According to r²SCAN, the (110) surface of BeCdSi2P4 (I-4) (ending in CdSiP2 over P, from the bulk band edges) has a surface electron affinity of 3.85 eV.
According to HSE, a (110)-oriented tetragonal SrBa3S4 surface (#123) (SrBa3S4-terminated, with SrBa3S4 beneath, from the bulk band edges) has a surface electron affinity of 1.86 eV.
According to r²SCAN, the (10-10) surface of La3CoGaS7 (P63) (ending in S over S and La, from the bulk band edges) has a surface electron affinity of 4.64 eV.
According to r²SCAN, a (210)-oriented cubic Sr3BaO4 surface (#221) (BaSrO2-terminated, with Sr2O2 beneath, from the bulk band edges) has a surface electron affinity of 0.33 eV.
At the r²SCAN level, a (10-1)-oriented monoclinic Ta3YN6 surface (#11) (N-terminated, with Ta beneath, from the bulk band edges) shows a surface electron affinity of 4.31 eV.
According to r²SCAN+rVV10, the (010) surface of RbB5O6(OH)4·2H2O (Aea2) (ending in H over H, from the bulk band edges) has a surface electron affinity of 0.75 eV.
At the HSE level, a (100)-oriented orthorhombic Gd2SrO4 surface (#62) (terminated by half a layer of Sr, with O, O and Gd beneath, from the bulk band edges) shows a surface electron affinity of -0.30 eV.
At the GGA-PBEsol level, a sheet of Pt3S2Te2Se2 (+2% biaxial strain in its plane) shows an electron affinity of 4.34 eV.
According to r²SCAN+SOC, the (100) surface of CsBi2F7 (Cmmm) (7.3 Å film) has a surface electron affinity of 3.44 eV.
At the HSE level, the (010) surface of LaSiP3 (P21/c) (ending in P over La, from the bulk band edges) shows a surface electron affinity of 2.81 eV.
According to r²SCAN+rVV10, the (1-10) surface of Ag2AsPSe4 (P1) (ending in Se over P, Se and Ag, from the bulk band edges) has a surface electron affinity of 4.74 eV.
At the r²SCAN level, the (01-12) surface of Sr4RuO6 (R-3c) (ending in O over 2 Sr, from the bulk band edges) shows a surface electron affinity of 2.45 eV.
According to HSE, a (011)-oriented orthorhombic CuLi2O2 surface (#71) (Li-terminated, with O beneath, from the bulk band edges) has a surface electron affinity of 0.78 eV.
According to r²SCAN, a (11-1)-oriented monoclinic MoBa3O6 surface (#12) (O-terminated, with BaMoO2 beneath, from the bulk band edges) has a surface electron affinity of 2.70 eV.
At the r²SCAN level, a (110)-oriented monoclinic Ca5As4P4 surface (#12) (terminated by half a layer of Ca, with As beneath, from the bulk band edges) shows a surface electron affinity of 2.27 eV.
According to HSE, a (001)-oriented tetragonal Cu2Ca4BaN4 surface (#130) (terminated by 4 Ca, with 4 N beneath, from the bulk band edges) has a surface electron affinity of 1.60 eV.